formula; space group; functional; remark; result
L21 AlMnRh2; -; DFT-r2SCAN; -; "unit cell volume 217.4 Å³; number of atoms in the cell 16; volume per atom 13.59 Å³"
C4NiSc2; Ibam, no. 72; DFT-r2SCAN; -; "unit cell volume 312.6 Å³; number of atoms in the cell 28"
Bi5Ga3In2; I-4m2, no. 119; DFT (LDA); -; "unit cell volume 658.8 Å³; number of formula units Z 2"
CuRh9W2; P4/mmm, no. 123; DFT-r2SCAN; -; "unit cell volume 166.2 Å³; number of atoms in the cell 12"
NbRu6V2Zn3; Immm, no. 71; HSE03; -; "unit cell volume (24 atoms) 325.9 Å³; volume per atom 13.58 Å³"
RuNiSi4; R-3m; DFT-PBE; -; "unit cell volume (hexagonal axes) 257.8 Å³; number of atoms in the cell 18; volume per atom 14.32 Å³"
CdHgO2; P63/mmc, no. 194; PBEsol+U; -; "unit cell volume 130.0 Å³; number of formula units Z 2"
Al2B3Ga3P8; P222, no. 16; DFT-PBEsol; -; "unit cell volume 266.7 Å³; number of atoms in the cell 16"
Ti2RuAl; Immm; MS0; -; "unit cell volume 122.0 Å³; number of formula units Z 2; volume per atom 15.25 Å³"
As2NiSc; P4/nmm, no. 129; DFT-r2SCAN; -; "unit cell volume 131.1 Å³; number of atoms in the cell 8; volume per atom 16.39 Å³"
CdHf2; I4/mmm, no. 139; PET-OMAD-S (machine-learned potential); -; unit cell volume (6 atoms) 125.7 Å³
CsCl-type HgLi; Pm-3m, no. 221; DFT-r2SCAN; -; "unit cell volume 36.54 Å³; number of atoms in the cell 2"
Fe3S2Sn2; R-3m, no. 166; DFT-r2SCAN; -; "unit cell volume (hexagonal axes) 357.2 Å³; number of atoms in the cell 21"
GaN4Nb3; Pm-3m, no. 221; DFT-r2SCAN; -; "unit cell volume 85.84 Å³; number of atoms in the cell 8; volume per atom 10.73 Å³"
BiCs2Na; P63/mmc, no. 194; PET-MAD-S 1.6 (machine-learned potential); -; unit cell volume (8 atoms) 385.8 Å³
AlMn; Pm-3m, no. 221; LAK; doubtful; unit cell volume (2 atoms) 29.23 Å³
GeSiTi; F222, no. 22; DFT-PBE; -; unit cell volume (24 atoms) 363.6 Å³
LaPbPd6; P4/mmm, no. 123; MACE-MPA-0 (machine-learned potential); -; unit cell volume (Z = 1) 146.1 Å³
C8H9IN2O3; P-1, no. 2; HSE06+D3; -; "unit cell volume 517.6 Å³; number of atoms in the cell 46"
L-FMg2N; -; r2SCAN+rVV10; -; "unit cell volume (Z = 4) 173.6 Å³; volume per atom 10.85 Å³"
TlAlMo2O8; P-3m1; DFT-r2SCAN; -; unit cell volume (12 atoms) 197.5 Å³
AgSr; Pm-3m, no. 221; DFT-PBE; -; "unit cell volume 61.02 Å³; number of formula units Z 1"
Ba4Ge2Te3; F-43m, no. 216; r2SCAN+rVV10; -; "unit cell volume (Z = 8) 2981 Å³; volume per atom 41.40 Å³"
DyS2; P4/nmm; DFT-r2SCAN; -; unit cell volume (Z = 2) 117.5 Å³
ordered PbSe0.5S0.5; P-4m2, no. 115; HSEsol; -; unit cell volume (4 atoms) 147.4 Å³
As4Au3La3; C2/m, no. 12; r2SCAN+rVV10; -; "unit cell volume 508.0 Å³; number of formula units Z 2"
Y4US7; Cm; DFT-r2SCAN; -; "unit cell volume (Z = 2) 559.2 Å³; volume per atom 23.30 Å³"
zinc-blende GaAs; F-43m; DFT-PBE; -; "unit cell volume (8 atoms) 189.8 Å³; volume per atom 23.72 Å³"
diamond cubic Si; -; rSCAN; -; "unit cell volume 160.5 Å³; number of atoms in the cell 8; volume per atom 20.07 Å³"
CrPPb; P21/c, no. 14; DFT-PBE; -; unit cell volume (12 atoms) 245.8 Å³
4H-S2Sn; -; MACE-MPA-0+D3(BJ) (machine-learned potential); -; unit cell volume (Z = 2) 133.1 Å³
HfMoN2; P-6m2, no. 187; MACE-MPA-0 (machine-learned potential); -; "unit cell volume 49.72 Å³; number of atoms in the cell 4"